Mg4NiAu2 in R-3m
functional: r2SCAN
DOS at the Fermi level (SOC included): 0.35 per eV per atom

CaAu7In2Si2 in C2/m
functional: r2SCAN
DOS at the Fermi level (SOC included): 0.35 per eV per atom

BaMo6Te8 in R-3
functional: r2SCAN+rVV10
DOS at the Fermi level (SOC included): 0.31 per eV per atom

Cr2TiTe4 in C2/m
functional: r2SCAN+rVV10
DOS at the Fermi level (SOC included): 0.18 per eV per atom

CaPtBr5 in C2/c
functional: r2SCAN+rVV10
DOS at the Fermi level (SOC included): 0.11 per eV per atom

HfFe2P2 in P21/m
functional: r2SCAN
DOS at the Fermi level (SOC included): 0.41 per eV per atom
cohesion energy calculated with SO coupling: 5.07 eV atom⁻¹

SrPt3P in Cmcm
functional: r2SCAN
DOS at the Fermi level (SOC included): 0.45 per eV per atom

platinum dioxide (PtO2) in Pa-3
functional: r2SCAN
DOS at the Fermi level (SOC included): 0.08 per eV per atom
cohesion energy calculated with SO coupling: 4.21 eV atom⁻¹